First-principles data

## B2 Ta2 W1 (space group P4/mbm, No. 127), (301) face
r2SCAN meta-GGA results
work function: 4.33 eV

## C1 Hf1 O2 Sc2 (space group P6₃/mmc, No. 194), (101̄0) face
r2SCAN meta-GGA results
work function: 3.07 eV

## Au3 Ca2 Sr1 (space group P4/mmm, No. 123), (110) face, 7.7 Å thick film
r2SCAN meta-GGA results
work function: 2.70 eV

## NbAs (space group I41md), (103) surface, ending in Nb over NbAs
r2SCAN meta-GGA results
work function: 3.78 eV

## Ga1 Rh1 Zr1 (space group P6̄2m, No. 189), (112̄0) face, outermost layer a half-occupied layer of Ga, subsurface 2 Ga
r2SCAN meta-GGA results
work function: 4.38 eV

## LiBa2OsO6 (space group Fm-3m), (100) surface, ending in half a plane of Ba over O
r2SCAN meta-GGA results
work function: 2.31 eV

## Au3 Ba4 Sr1 (space group Cc, No. 9), (132) face, outermost layer BaSr0.5Au (out of Au3 Ba4 Sr1), subsurface Au3 Ba4 Sr1
r2SCAN meta-GGA results
work function: 2.40 eV

## Ga1 Hf2 Si1 (space group P2₁/m, No. 11), (012) face
r2SCAN meta-GGA results
work function: 4.40 eV